rock-salt carborundum was studied in rSCAN, where its density of states within about 0.2 eV of the Fermi level equals 0.101 states/eV per atom. As1 C3 Hf3 Zr1 (space group Pmmm, No. 47) was studied in revPBE, where its density of states within about 0.2 eV of the Fermi level equals 0.229 states/eV per atom. A (11-20)-oriented surface of Be2 Co4 Ga1 Ge1 (space group R-3m, No. 166) (5.8 Å thick) was studied in GGA-PBEsol, where its density of states within about 0.2 eV of the Fermi level equals 0.990 states/eV per atom. Within LDA, Al6 Cu1 (space group R-3, No. 148) is found to have a density of states within about 0.2 eV of the Fermi level of 0.371 states/eV per atom.